| formula | space group | theory | result |
|---|---|---|---|
| triclinic AgSe$_6$Br$_2$ | P-1 | HSE | cell volume V 274.3 Å³; number of formula units Z 1 |
| orthorhombic TiWSi$_2$ | Pmm2 | DFT-LDA | cell volume V (Z = 1) 56.55 Å³; volume per atom 14.14 Å³ |